Simulation summary

## Bi2Cu4O5 (bismuth copper oxide) [#52]
DD-r2SCANH with spin-orbit coupling results
calculated bandgap energy: 2.06 eV

## germanium(II) telluride, Te-site Se in a sheet, Se doping level: 25%
hybrid DFT (HSE06) results
remark: doubtful
electron affinity (EA): 3.44 eV

## AgAl(AsO4)F [#52]
hybrid DFT (HSE06) results
calculated Eg^dir: 4.00 eV

## Sc2Ni2Sn intermetallic [#127], (110) slab, terminated by half a plane of Sc over 2 Sn and, on the other side, terminated by half a plane of Sc over Ni
DFT (r2SCAN) results
average surface formation energy: 1.60 J/m²
mean tensile surface stress τ (in-plane average): 1.2 N/m